Calculated properties

Q: What does PBEsol+DMFT give for IrCo2Pt in R-3m?
A: The electronic specific heat coefficient is 45.84 mJ/(mol K²).

Task: estimate the r2SCAN, quasi-harmonic to first order, at constant pressure, with the electrons' part, if any result for Ca3SrO4 in #166.
Answer: r2SCAN-calculated heat capacity Cp at 300 K 175.2 J/(mol K)

Task: estimate the DFT-PBEsol result for Al5InAs6 in #146.
Answer: lowest zone-center optical phonon frequency (negative if imaginary) 57.62 cm-1, coefficient of linear expansion at 300 K averaged over the three principal axes 3.676 ppm/K, average Grüneisen parameter at 300 K 0.485, C_p at 300 K 269.2 J/(mol K) and entropy (298.15 K) 356.2 J/(mol K)

Q: What does PBEsol+DMFT give for Ti3Pd5 in P4/mmm (+1.5% biaxial strain in the (001) plane)?
A: The electronic specific heat coefficient is 13.160 mJ/(mol K²).

Task: estimate the DFT-r2SCAN result for AlAg4Mg2Ca in #166.
Answer: distance to the convex hull 92 meV atom⁻¹, cohesive energy E_c 2.73 eV per atom, Fermi-level density of states 0.33 per eV per atom, bare Sommerfeld coefficient 6.24 mJ/(mol K²) and density ρ 5.71 g/cm3

Task: estimate the DFT-r2SCAN result for Ru2Ni in #15.
Answer: distance to the convex hull 68 meV atom⁻¹, cohesive energy E_c 5.68 eV per atom, Fermi-level density of states 1.01 per eV per atom, bare Sommerfeld coefficient 7.11 mJ/(mol K²) and density ρ 11.51 g/cm3

Q: What does PET-OMAD-S (machine-learned potential) give for Al2InN3 in #36?
A: The lowest zone-center optical phonon frequency (negative if imaginary) is 126.3 cm-1, the coefficient of linear expansion at 300 K averaged over the three principal axes is 3.777 ppm/K, the average Grüneisen parameter at 300 K is 0.834, the C_p at 300 K is 101.52 J/(mol K) and the entropy (298.15 K) is 86.46 J/(mol K).

Q: What does r2SCAN+rVV10 give for AgY5Te4 in #87?
A: The distance to the convex hull is 21 meV atom⁻¹, the cohesive energy E_c is 4.80 eV per atom, the Fermi-level density of states is 0.33 per eV per atom, the bare Sommerfeld coefficient is 7.7 mJ/(mol K²), the density ρ is 6.19 g/cm3 and the formation energy with SOC is -1.299 eV per atom.

Task: estimate the DFT-r2SCAN result for GaPtNb in #194.
Answer: distance to the convex hull 84 meV atom⁻¹, cohesive energy E_c 5.62 eV per atom, Fermi-level density of states 0.55 per eV per atom, bare Sommerfeld coefficient 3.87 mJ/(mol K²), density ρ 12.55 g/cm3 and formation energy with SOC -0.629 eV per atom

Q: What does DFT-r2SCAN give for Zn2RuSc2 in #139?
A: The distance to the convex hull is 44 meV atom⁻¹, the cohesive energy E_c is 3.92 eV per atom, the Fermi-level density of states is 0.28 per eV per atom, the bare Sommerfeld coefficient is 3.35 mJ/(mol K²) and the density ρ is 6.30 g/cm3.

Task: estimate the DFT-r2SCAN result for Sn2La3 in #127.
Answer: distance to the convex hull 42 meV atom⁻¹, cohesive energy E_c 4.50 eV per atom, Fermi-level density of states 0.45 per eV per atom, bare Sommerfeld coefficient 5.30 mJ/(mol K²), density ρ 6.44 g/cm3 and formation energy with SOC -0.840 eV per atom

Task: estimate the PET-OMAD-S (machine-learned potential) result for SiGe in #187.
Answer: lowest zone-center optical phonon frequency (negative if imaginary) 67.29 cm-1, coefficient of linear expansion at 300 K averaged over the three principal axes 2.978 ppm/K, CTE perpendicular to c at 300 K 3.857 ppm/K, linear thermal expansion coefficient parallel to the c axis at 300 K 1.221 ppm/K, average Grüneisen parameter at 300 K 0.397 and C_p at 300 K 43.36 J/(mol K)

Task: estimate the PBEsol+DMFT result for HfTaRu2 in Fm-3m.
Answer: electronic specific heat coefficient 9.056 mJ/(mol K²)

Task: estimate the PBEsol+DMFT result for CuWTi in #129.
Answer: electronic specific heat coefficient 4.236 mJ/(mol K²)

Task: estimate the DFT-r2SCAN result for Ba3SrGa3 in P63/mmc.
Answer: distance to the convex hull 17 meV atom⁻¹, cohesive energy E_c 2.76 eV per atom, Fermi-level density of states 0.55 per eV per atom, bare Sommerfeld coefficient 9.10 mJ/(mol K²) and density ρ 4.84 g/cm3

Task: estimate the DFT-r2SCAN result for Ta5Ge3 in #140.
Answer: phonon entropy at 50 K 25.6 J/(mol K), phonon entropy at 100 K 92.0 J/(mol K), phonon entropy at 200 K 200.8 J/(mol K), phonon entropy at 298 K 273.6 J/(mol K), phonon entropy at 600 K 408.8 J/(mol K) and phonon entropy at 1000 K 510.4 J/(mol K)

Task: estimate the DFT-r2SCAN result for PdAg6F12 in #148.
Answer: phonon entropy at 50 K 97 J/(mol K), phonon entropy at 100 K 247 J/(mol K), phonon entropy at 200 K 484 J/(mol K), phonon entropy at 298 K 648 J/(mol K), phonon entropy at 600 K 963 J/(mol K) and phonon entropy at 1000 K 1201 J/(mol K)

Task: estimate the DFT-r2SCAN result for ZnAu2CeGe in #107.
Answer: distance to the convex hull 45 meV atom⁻¹, cohesive energy E_c 3.83 eV per atom, Fermi-level density of states 0.41 per eV per atom, bare Sommerfeld coefficient 4.80 mJ/(mol K²), density ρ 11 g/cm3 and formation energy with SOC -0.603 eV per atom

Task: estimate the DFT-r2SCAN result for Cu3Zr4P8 in #115.
Answer: distance to the convex hull 25 meV atom⁻¹, cohesive energy E_c 5.01 eV per atom, Fermi-level density of states 0.26 per eV per atom, bare Sommerfeld coefficient 9.0 mJ/(mol K²) and density ρ 5.66 g/cm3

Q: What does PBEsol+DMFT give for NbHfCS in #187?
A: The electronic specific heat coefficient is 3.432 mJ/(mol K²).

Q: What does DFT-r2SCAN give for MgLaSi2 in #141?
A: The distance to the convex hull is 0.0 meV atom⁻¹, the cohesive energy E_c is 4.37 eV per atom, the Fermi-level density of states is 0.22 per eV per atom, the bare Sommerfeld coefficient is 2.04 mJ/(mol K²) and the density ρ is 4.21 g/cm3.

Task: estimate the r2SCAN+rVV10 result for ScY3Ca4Te8 in #166.
Answer: distance to the convex hull 41 meV atom⁻¹, cohesive energy E_c 4.57 eV per atom, Fermi-level density of states 0.44 per eV per atom, bare Sommerfeld coefficient 16.8 mJ/(mol K²), density ρ 5.23 g/cm3 and formation energy with SOC -1.675 eV per atom

Q: What does DFT-r2SCAN give for Ga5CoSc3 in #189?
A: The distance to the convex hull is 0.0 meV atom⁻¹, the cohesive energy E_c is 4.10 eV per atom, the Fermi-level density of states is 0.32 per eV per atom, the bare Sommerfeld coefficient is 6.66 mJ/(mol K²) and the density ρ is 6.00 g/cm3.

Q: What does PBEsol+DMFT give for Y2IrNi3 in R-3m?
A: The electronic specific heat coefficient is 21.462 mJ/(mol K²).

Q: What does PBEsol+DMFT give for Rh4SrMg in #216?
A: The electronic specific heat coefficient is 22.908 mJ/(mol K²).

Q: What does r2SCAN+rVV10 give for Au4MgBa2Sb3 in #115?
A: The distance to the convex hull is 91 meV atom⁻¹, the cohesive energy E_c is 3.69 eV per atom, the Fermi-level density of states is 0.33 per eV per atom, the bare Sommerfeld coefficient is 7.8 mJ/(mol K²), the density ρ is 9.40 g/cm3 and the formation energy with SOC is -0.699 eV per atom.

Q: What does DFT-r2SCAN give for MoV2Hf in #71?
A: The distance to the convex hull is 148 meV atom⁻¹, the cohesive energy E_c is 5.29 eV per atom, the Fermi-level density of states is 1.02 per eV per atom, the bare Sommerfeld coefficient is 9.64 mJ/(mol K²), the density ρ is 9.51 g/cm3 and the formation energy with SOC is 0.035 eV per atom.

Q: What does PBEsol+DMFT give for CoNiZr4 in #97?
A: The electronic specific heat coefficient is 18.438 mJ/(mol K²).

Q: What does PBEsol+DMFT give for gamma-AlTi in #123?
A: The electronic specific heat coefficient is 5.786 mJ/(mol K²).

Task: estimate the r2SCAN+U result for Co4Ag3SrO12 in #204.
Answer: distance to the convex hull 71 meV atom⁻¹, Fermi-level density of states 0.12 per eV per atom, bare Sommerfeld coefficient 5.8 mJ/(mol K²) and density ρ 6.81 g/cm3

Q: What does DFT-PBEsol give for Pt (remark: doubtful: the average over energy may be far from the value at the Fermi level itself, and can even change the other way)?
A: The C_p at 300 K is 25.78 J/(mol K) and the entropy (298.15 K) is 40.87 J/(mol K).
Experimentally, it has a heat capacity of 25.6 J/(mol K) (fcc, 293 K) and a standard entropy of 41.8 J/(mol K) (fcc, 298 K).

Q: What does DFT-r2SCAN give for MgIrPd2B in P4/mmm?
A: The distance to the convex hull is 97 meV atom⁻¹, the cohesive energy E_c is 5.08 eV per atom, the Fermi-level density of states is 0.10 per eV per atom, the bare Sommerfeld coefficient is 1.10 mJ/(mol K²), the density ρ is 10.39 g/cm3 and the formation energy with SOC is -0.425 eV per atom.